Crystal; Symmetry; Functional; Cell volume per atom [Å^3/atom]
Cd6GeO8; Fm-3m; r²SCAN; 13.2